wolframite indium tantalate ([100] axis strained uniaxially by -3%) was studied in HSE06@PBE, where its computed minimum direct band gap equals 5.660 eV.